At the DFT (r2SCAN) level, the 121Sb Mössbauer effect in RaGa$_2$Sb$_2$O$_7$ (R32) shows an isomeric shift of Sb referred to InSb of -1.60 mm/s, an electric quadrupole interaction parameter eQV_zz for antimony of 14.90 mm/s, a V$_{zz}$(Sb) of -34.0 ×10²¹ V/m² and an EFG asymmetry (Sb) of 0.00.
According to DFT (r2SCAN), the 121Sb Mössbauer effect in La$_2$MgCSb (P4/mmm) has an isomeric shift of Sb referred to InSb of 1.14 mm/s, an electric quadrupole interaction parameter eQV_zz for antimony of 5.56 mm/s, a V$_{zz}$(Sb) of -12.7 ×10²¹ V/m² and an EFG asymmetry (Sb) of 0.00.
At the r²SCAN+rVV10 level, the 121Sb Mössbauer effect in SbTeSe$_3$ (P2$_1$/m) shows an isomeric shift of Sb referred to InSb of -5.04 mm/s, an electric quadrupole interaction parameter eQV_zz for antimony of 2.95 mm/s, a V$_{zz}$(Sb) of -6.72 ×10²¹ V/m² and an EFG asymmetry (Sb) of 0.22.
At the DFT (r2SCAN) level, the 121Sb Mössbauer effect in ScNbSb (Pnma) shows an isomeric shift of Sb referred to InSb of 2.26 mm/s, an electric quadrupole interaction parameter eQV_zz for antimony of -2.25 mm/s, a V$_{zz}$(Sb) of 5.14 ×10²¹ V/m² and an EFG asymmetry (Sb) of 0.58.
According to DFT (r2SCAN), the 121Sb Mössbauer effect in Yb$_4$Rh$_7$Sb$_6$ (Im$\bar{3}$m) has an isomeric shift of Sb referred to InSb of 1.64 mm/s, an electric quadrupole interaction parameter eQV_zz for antimony of -3.44 mm/s, a V$_{zz}$(Sb) of 7.84 ×10²¹ V/m² and an EFG asymmetry (Sb) of 0.00.
According to r²SCAN+rVV10, the 121Sb Mössbauer effect in YbMg$_2$Sb$_2$ (P$\bar{3}$m1) has an isomeric shift of Sb referred to InSb of 1.67 mm/s, an electric quadrupole interaction parameter eQV_zz for antimony of -0.44 mm/s, a V$_{zz}$(Sb) of 1.01 ×10²¹ V/m² and an EFG asymmetry (Sb) of 0.00.
According to DFT (r2SCAN), the 121Sb Mössbauer effect in La$_6$Mg$_{23}$Sb (Fm$\bar{3}$m) has an isomeric shift of Sb referred to InSb of 0.86 mm/s and an electric quadrupole interaction parameter eQV_zz for antimony of 0.00 mm/s.
At the r²SCAN+rVV10 level, the 121Sb Mössbauer spectrum of In15Bi4Sb (P4/mmm) shows an isomeric shift of Sb referred to InSb of -2.85 mm/s and an electric quadrupole interaction parameter eQV_zz for antimony of -0.77 mm/s.
At the r²SCAN+rVV10 level, the 121Sb Mössbauer effect in La$_4$SbAs$_2$S (Imma) shows an isomeric shift of Sb referred to InSb of 1.03 mm/s, an electric quadrupole interaction parameter eQV_zz for antimony of -0.54 mm/s, a V$_{zz}$(Sb) of 1.23 ×10²¹ V/m² and an EFG asymmetry (Sb) of 0.79.
According to DFT (r2SCAN), the 121Sb Mössbauer effect in ScNi$_5$Sb (P4/mmm) has an isomeric shift of Sb referred to InSb of 2.04 mm/s, an electric quadrupole interaction parameter eQV_zz for antimony of 0.88 mm/s, a V$_{zz}$(Sb) of -2.00 ×10²¹ V/m² and an EFG asymmetry (Sb) of 0.00.
At the DFT (r2SCAN) level, the 121Sb Mössbauer effect in HfNbSb (Pmmn) shows an isomeric shift of Sb referred to InSb of 2.68 mm/s, an electric quadrupole interaction parameter eQV_zz for antimony of -1.88 mm/s, a V$_{zz}$(Sb) of 4.29 ×10²¹ V/m² and an EFG asymmetry (Sb) of 0.47.
According to DFT (r2SCAN), the 121Sb Mössbauer effect in LiGa$_2$SbO$_6$ (C2/c) has an isomeric shift of Sb referred to InSb of 8.31 mm/s, an electric quadrupole interaction parameter eQV_zz for antimony of 4.85 mm/s, a V$_{zz}$(Sb) of -11.1 ×10²¹ V/m² and an EFG asymmetry (Sb) of 0.39.
At the DFT (r2SCAN) level, the 121Sb Mössbauer effect in CuAgSb (F$\bar{4}$3m) shows an isomeric shift of Sb referred to InSb of -0.38 mm/s and an electric quadrupole interaction parameter eQV_zz for antimony of 0.00 mm/s.
At the DFT (r2SCAN) level, the 121Sb Mössbauer spectrum of Ta3CSb (Cmcm) shows an isomeric shift of Sb referred to InSb of 2.45 mm/s, an electric quadrupole interaction parameter eQV_zz for antimony of -1.52 mm/s, a V$_{zz}$(Sb) of 3.46 ×10²¹ V/m² and an EFG asymmetry (Sb) of 0.11.
At the r²SCAN+rVV10 level, the 121Sb Mössbauer effect in Al$_2$SbSe$_4$ (P4/nnc) shows an isomeric shift of Sb referred to InSb of -6.46 mm/s, an electric quadrupole interaction parameter eQV_zz for antimony of 15.57 mm/s, a V$_{zz}$(Sb) of -35.5 ×10²¹ V/m² and an EFG asymmetry (Sb) of 0.00.
At the r²SCAN+rVV10 level, the 121Sb Mössbauer effect in SbH$_3$F$_8$ (P2$_1$) shows an isomeric shift of Sb referred to InSb of 9.60 mm/s, an electric quadrupole interaction parameter eQV_zz for antimony of -8.14 mm/s, a V$_{zz}$(Sb) of 18.6 ×10²¹ V/m² and an EFG asymmetry (Sb) of 0.17.
According to r²SCAN+rVV10, the 121Sb Mössbauer spectrum of BiSb (Imm2) has an isomeric shift of Sb referred to InSb of -1.97 mm/s, an electric quadrupole interaction parameter eQV_zz for antimony of -2.10 mm/s, a V$_{zz}$(Sb) of 4.79 ×10²¹ V/m² and an EFG asymmetry (Sb) of 0.31.
At the r²SCAN+rVV10 level, the 121Sb Mössbauer spectrum of Ag2AuSbSe4 (I-4) shows an isomeric shift of Sb referred to InSb of -0.68 mm/s, an electric quadrupole interaction parameter eQV_zz for antimony of -0.48 mm/s, a V$_{zz}$(Sb) of 1.10 ×10²¹ V/m² and an EFG asymmetry (Sb) of 0.00.
At the DFT (r2SCAN) level, the 121Sb Mössbauer effect in Ba$_2$Au$_3$In$_4$Sb (P$\bar{4}$m2) shows an isomeric shift of Sb referred to InSb of -1.46 mm/s, an electric quadrupole interaction parameter eQV_zz for antimony of 7.48 mm/s, a V$_{zz}$(Sb) of -17.1 ×10²¹ V/m² and an EFG asymmetry (Sb) of 0.00.
According to r²SCAN+rVV10, the 121Sb Mössbauer effect in AcSbOS$_2$ (P4/nmm) has an isomeric shift of Sb referred to InSb of -6.20 mm/s, an electric quadrupole interaction parameter eQV_zz for antimony of 12.43 mm/s, a V$_{zz}$(Sb) of -28.4 ×10²¹ V/m² and an EFG asymmetry (Sb) of 0.00.
At the DFT (r2SCAN) level, the 121Sb Mössbauer spectrum of Pd3GaSb (P21/m) shows an isomeric shift of Sb referred to InSb of 0.79 mm/s, an electric quadrupole interaction parameter eQV_zz for antimony of 4.41 mm/s, a V$_{zz}$(Sb) of -10.1 ×10²¹ V/m² and an EFG asymmetry (Sb) of 0.90.
According to DFT (r2SCAN), the 121Sb Mössbauer effect in Ti$_5$PtSb$_2$ (I4/mcm) has an isomeric shift of Sb referred to InSb of 2.21 mm/s, an electric quadrupole interaction parameter eQV_zz for antimony of -6.09 mm/s, a V$_{zz}$(Sb) of 13.9 ×10²¹ V/m² and an EFG asymmetry (Sb) of 0.66.
According to DFT (r2SCAN), the 121Sb Mössbauer effect in Sr$_3$SbBO$_3$ (P6$_3$/mmc) has an isomeric shift of Sb referred to InSb of 1.76 mm/s, an electric quadrupole interaction parameter eQV_zz for antimony of 0.68 mm/s, a V$_{zz}$(Sb) of -1.56 ×10²¹ V/m² and an EFG asymmetry (Sb) of 0.00.
At the r²SCAN+rVV10 level, the 121Sb Mössbauer effect in Y$_6$SbSe$_5$ (C2/m) shows an isomeric shift of Sb referred to InSb of 1.83 mm/s and an electric quadrupole interaction parameter eQV_zz for antimony of 0.21 mm/s.